First-principles data

L10 iron platinum (space group P4/mmm) | r2SCAN+rVV10 | cell volume: 27.62 Å³ | number of atoms in the cell: 2
Re2OsC (space group P-3m1) | r2SCAN | cell volume (Z = 2): 97.84 Å³
distrontium iridium tetroxide (Sr2IrO4) (space group I4/mmm) | LDA | cell volume (Z = 2): 184.9 Å³ | volume per atom: 13.20 Å³
Li7Cu6O12 (space group P-1) | r2SCAN | cell volume (Z = 1): 254.2 Å³
ScVO8Te2 (space group P2_1/c) | HSE06 | cell volume (48 atoms): 765.1 Å³ | volume per atom: 15.94 Å³
ordered Rb0.5K0.5Br (space group Fm-3m) | PET-OMat-S+D3(BJ) (machine-learned potential) | cell volume: 525.7 Å³ | number of atoms in the cell: 16 | volume per atom: 32.86 Å³
cubic antiperovskite SnCa3O | PBEsol | cell volume (Z = 1): 109.4 Å³ | volume per atom: 21.88 Å³
SrLu2O4 (space group Pnma) | r2SCANh | cell volume (Z = 4): 388.4 Å³ | volume per atom: 13.87 Å³
Pt6MnTa (space group P4/mmm) | rVV10 | cell volume (Z = 1): 128.1 Å³
Zn2BeCaO4 (space group I-42m) | SevenNet-l3i5 (machine-learned potential) | cell volume: 180.3 Å³ | number of atoms in the cell: 16 | volume per atom: 11.27 Å³
CdZn2BeSeTe3 (space group Cm) | PBEsol | cell volume: 421.6 Å³ | number of formula units Z: 2
RuZrBa2O6 (space group P4/mmm) | PBEsol (remark: not the ground state) | cell volume (10 atoms): 137.2 Å³
Sn2Ga3CoSc3 (space group P-62m) | r2SCAN | cell volume: 170.5 Å³ | number of formula units Z: 1
NbWS2Se2 (space group P3m1) | PBE+D3(BJ) | cell volume (6 atoms): 115.4 Å³
Zn3Li (space group Fm-3m) | PBE | cell volume: 229.4 Å³ | number of formula units Z: 4 | volume per atom: 14.34 Å³
CoBa2O4 (space group Pnma) | r2SCAN+U | cell volume (28 atoms): 470.7 Å³